Computed values

At the DFT-r2SCAN level, MgHfN<sub>2</sub> (space group No. 141) shows a volume of the conventional unit cell of 178.5 Å³, a number of atoms in the cell of 16 and a volume per atom of 11.16 Å³.
At the PET-OMat-S (machine-learned potential) level, SnCSi4 (space group Cm) shows a unit-cell volume (Z = 4) of 474.7 Å³ and a volume per atom of 19.78 Å³.
According to revPBE, 1T-titanium(IV) sulfide (remark: it relaxed far from the starting structure) has a conventional cell volume (3 atoms) of 87.48 Å³.
At the DFT-PBE level, Tm<sub>3</sub>Co<sub>4</sub>Ni<sub>3</sub>B<sub>2</sub> (space group No. 12) shows a volume of the conventional unit cell (Z = 2) of 308.2 Å³.
At the DFT-r2SCAN level, La<sub>4</sub>AgAu<sub>3</sub>Si<sub>4</sub> (space group No. 44) shows a unit-cell volume of 563.0 Å³ and a number of formula units Z of 2.
At the DFT-PBEsol level, MoIrCo<sub>2</sub> (space group No. 40) shows a unit cell volume of 196.9 Å³ and a number of atoms in the cell of 16.
At the DFT-r2SCAN level, InGaAl2N3P (space group Imm2) shows a unit cell volume (32 atoms) of 446.9 Å³ and a volume per atom of 13.97 Å³.
At the DFT-PBE level, Al<sub>4</sub>P<sub>3</sub>Sb (space group No. 38) shows a cell volume of 367.2 Å³, a number of formula units Z of 2 and a volume per atom of 22.95 Å³.
According to r2SCAN+rVV10, Ca<sub>2</sub>CdAs<sub>2</sub> (space group No. 8) has a unit-cell volume of 1231 Å³ and a number of atoms in the cell of 50.
According to DFT-PBEsol, ZnInGe (space group No. 216) has a unit cell volume (12 atoms) of 262.1 Å³.
According to DFT-HSE06, Na<sub>2</sub>CaSbH (space group No. 123) has a unit cell volume (Z = 1) of 108.6 Å³ and a volume per atom of 21.71 Å³.
At the DFT-r2SCAN level, CaMgSeS (space group Amm2) shows a unit cell volume of 382.5 Å³, a number of formula units Z of 4 and a volume per atom of 23.91 Å³.
According to r2SCAN+rVV10, Mg<sub>3</sub>CdSe<sub>4</sub> (space group No. 121) has a unit cell volume of 424.5 Å³ and a number of formula units Z of 2.
According to rSCAN, V<sub>2</sub>MoRu (space group No. 225) has a cell volume of 219.9 Å³, a number of atoms in the cell of 16 and a volume per atom of 13.74 Å³.
At the PET-OMat-S (machine-learned potential) level, IrRhCoAl<sub>3</sub> (space group No. 99) shows a unit cell volume of 77.80 Å³ and a number of formula units Z of 1.
At the DFT-r2SCAN level, B1 yttrium mononitride shows a volume of the conventional unit cell (8 atoms) of 117.4 Å³.
At the DFT-PBEsol level, TiSnSe4 (space group Imma) shows a cell volume of 578.0 Å³, a number of formula units Z of 4 and a volume per atom of 24.09 Å³.
At the revPBE+D3 level, tetragonal potassium tetrahydroborate shows a unit-cell volume of 143.2 Å³ and a number of atoms in the cell of 12.
At the WC level, TlIF<sub>6</sub> (space group No. 166) shows a conventional cell volume (hexagonal axes) of 447.5 Å³ and a number of atoms in the cell of 24.
At the DFT-r2SCAN level, Cs2NaRhF6 (space group Fm-3m) shows a volume of the unit cell of 664.7 Å³, a number of formula units Z of 4 and a volume per atom of 16.62 Å³.
According to DFT (LDA), YCuP2 (space group I-4m2) has a unit cell volume of 133.1 Å³, a number of atoms in the cell of 8 and a volume per atom of 16.64 Å³.
At the PBE+D3(BJ) level, WReSSe<sub>3</sub> (space group No. 156) shows a unit cell volume of 114.5 Å³, a number of atoms in the cell of 6 and a volume per atom of 19.08 Å³.
At the DFT-r2SCAN level, BaPt<sub>2</sub>GaSi (space group No. 129) shows a conventional cell volume (Z = 2) of 202.7 Å³.
According to DFT-r2SCAN, Ge<sub>5</sub>Se<sub>6</sub> (space group No. 12) has a volume of the conventional unit cell (22 atoms) of 501.4 Å³.
At the PET-OMat-S (machine-learned potential) level, NbIr<sub>2</sub>Co (space group No. 38) shows a cell volume V (16 atoms) of 229.0 Å³ and a volume per atom of 14.31 Å³.
According to PBE0, Pd<sub>2</sub>HfGa (space group No. 225) has a conventional cell volume (Z = 4) of 260.3 Å³.
According to DFT-r2SCAN, CaPtCd2 (space group Cmcm) has a cell volume (16 atoms) of 355.4 Å³.
At the RPBE level, KNaAu<sub>2</sub> (space group No. 123) shows a cell volume V of 114.0 Å³, a number of formula units Z of 1 and a volume per atom of 28.50 Å³.
According to r2SCAN+rVV10, MoCo (space group No. 51) has a volume of the unit cell (Z = 2) of 50.17 Å³.
At the DFT-r2SCAN level, Hf<sub>3</sub>TaRu<sub>4</sub> (space group No. 229) shows a cell volume of 264.2 Å³, a number of formula units Z of 2 and a volume per atom of 16.51 Å³.
According to r2SCAN+rVV10, Zn<sub>4</sub>TlAs<sub>3</sub> (space group No. 166) has a conventional cell volume (hexagonal axes, 24 atoms) of 512.2 Å³.
At the DFT-r2SCAN level, Tl<sub>2</sub>Co<sub>3</sub>O<sub>8</sub> (space group No. 166) shows a conventional cell volume (hexagonal axes, Z = 3) of 438.0 Å³.